{"formula": "SmNbSi", "sg": "P4/nmm", "case": "(001) surface, slab: large", "xc": "the study of adsorption in HSE06+D4 (starting from r2SCAN's structures)", "adsorption energy of O by HSE06+D4 [eV]": -1.589}
{"formula": "rock-salt ZrN", "sg": "Fm-3m", "case": "(100) surface", "xc": "the study of adsorption in HSE06+D4 (starting from r2SCAN's structures)", "adsorption energy of O by HSE06+D4 [eV]": -0.93}